PBE+D3(BJ) predicts that LiH2AlCO5 (Imma) has a volume of the unit cell (40 atoms) of 367.2 Å³. HSE06 gives Cs2CdGeS3O (P1) a volume of the unit cell of 229.0 Å³ and a number of formula units Z of 1. rev-vdW-DF2 predicts that α-PbF2 has a volume of the unit cell of 192.9 Å³ and a number of formula units Z of 4. HSE06 predicts that RbScSnO4 (#6) has a volume of the unit cell (7 atoms) of 116.8 Å³. r2SCAN gives Ga6Al5InAs3Sb9 (#8) a volume of the unit cell (48 atoms) of 1340 Å³. r²SCAN+rVV10 predicts that Sr3TlN (#194) has a volume of the unit cell (Z = 2) of 303.9 Å³ and a volume per atom of 30.39 Å³. HSE06 predicts that Hf2GeO6 (P42/mnm) has a volume of the unit cell (18 atoms) of 205.7 Å³. PBEsol gives Ag2SrI4 (C2/m) a volume of the unit cell of 531.4 Å³ and a number of atoms in the cell of 14. PET-OMat-S+D3(BJ) (machine-learned potential) gives Ca2PbCl6 (#162) a volume of the unit cell (Z = 1) of 258.6 Å³. TPSS gives rock-salt SrO (#225) a volume of the unit cell of 139.1 Å³ and a number of atoms in the cell of 8. r2SCAN gives ScRhTe (F-43m) a volume of the unit cell of 246.8 Å³ and a number of atoms in the cell of 12. PBEsol gives NaK3Br4 (#65) a volume of the unit cell (16 atoms) of 525.5 Å³.